Calculated properties

Q: What does DFT (PBEsol) give for ordered Sr0.5Ca0.5Zn2Bi2 [C2/m, #12]?
A: The crystallographic density D_x is 7.374 g/cm^3, the mean nearest-neighbor separation is 2.864 angstrom, the a is 17.16 angstrom, the b lattice parameter is 4.577 angstrom, the unit cell dimension c is 7.908 angstrom and the β (conventional cell) is 117.3 deg.

Task: estimate the r2SCAN+rVV10 result for amorphous Al51Zr28Sr21 oxide (remark: a learned potential made the glass).
Answer: dens. 4.077 g/cm^3, Young's modulus E 106.787 GPa, mean cation coordination number 5.379, average distance between bonded atoms 2.106 angstrom and formation energy E_f -3.370 eV/atom

In experiments on PbSe (Fm-3m), the density is 8.3 g/cm³ (rock salt, 300 K) and the cohesive energy is 523 kJ/mol, or 2.71 eV per atom (heats of formation).
Task: estimate the DFT (r2SCAN) result for rock-salt PbSe [Fm-3m].
Answer: crystallographic density D_x 8.06 g/cm^3, formation energy with respect to competing phases -370 meV atom⁻¹ and energy of cohesion 3.35 eV/atom

Q: What does DFT (r2SCAN) give for BaCaYSbO6 [F-43m, #216]?
A: The crystallographic density D_x is 5.55 g/cm^3.

Q: What does r2SCAN+rVV10 give for Bi2FeTe5 (bismuth iron telluride) [P1, #1]?
A: The crystallographic density D_x is 6.87 g/cm^3, the formation energy with respect to competing phases is 42 meV atom⁻¹ and the energy of cohesion is 2.98 eV/atom.

Q: What does r2SCANh give for Ca7GeMo8O32 [P1, #1]?
A: The crystallographic density D_x is 4.36 g/cm^3 and the formation energy with respect to competing phases is 37 meV atom⁻¹.

Q: What does DFT (r2SCAN) give for Bi2Nb9O7 [I4mm]?
A: The crystallographic density D_x is 8.18 g/cm^3, the energy of cohesion is 6.24 eV/atom and the density of states at the Fermi level is 0.389 per eV per atom.

Q: What does r2SCAN+rVV10 give for tantalum niobium yttrium oxide glass (Ta0.6Nb0.3Y0.1O2.4) (remark: a learned potential made the glass)?
A: The mass density ρ_m is 6.28 g/cm^3.

Task: estimate the DFT (r2SCAN) result for TiCr5Ga2 [P-4m2] (-1.5% uniaxial strain along [100]).
Answer: crystallographic density D_x 7.530 g/cm^3, maximum first-shell bond length around titanium 2.334 angstrom and average lateral strain 0.522 %

Q: What does r2SCAN+U give for MgMn2MoO6 (magnesium manganese molybdenum oxide) [R-3, #148]?
A: The crystallographic density D_x is 4.91 g/cm^3 and the formation energy with respect to competing phases is 43 meV atom⁻¹.

Q: What does r2SCAN+rVV10 give for ordered Bi2Te0.5S2.5 [P21/m, #11]?
A: The crystallographic density D_x is 6.95 g/cm^3, the formation energy with respect to competing phases is 30 meV atom⁻¹ and the energy of cohesion is 3.20 eV/atom.

Task: estimate the DFT (r2SCAN) result for Tb2Os3Si5 (terbium osmium silicide) [P4/mnc, #128].
Answer: crystallographic density D_x 10.5 g/cm^3

Task: estimate the r2SCAN+rVV10 result for HfMo2O8 (hafnium molybdenum oxide) [P-3m1, #164].
Answer: crystallographic density D_x 4.91 g/cm^3

Q: What does r2SCAN+rVV10 give for Bi2SnS5 [P21/m]?
A: The crystallographic density D_x is 5.37 g/cm^3, the formation energy with respect to competing phases is 45 meV atom⁻¹ and the energy of cohesion is 3.43 eV/atom.

Task: estimate the DFT (r2SCAN) result for amorphous Co81Zr19 (remark: a learned potential made the glass).
Answer: dens. 8.324 g/cm^3, average atomic coordination 12.415, average distance between bonded atoms 2.638 angstrom and formation energy E_f -0.019 eV/atom

Q: What does DFT (r2SCAN) give for ZrHf2Al4 [I4/mmm]?
A: The crystallographic density D_x is 6.982 g/cm^3, the mean nearest-neighbor separation is 2.742 angstrom, the a is 6.806 angstrom, the unit cell dimension c is 5.711 angstrom and the average distance from the Hf site to its 10 nearest neighbors is 2.851 angstrom.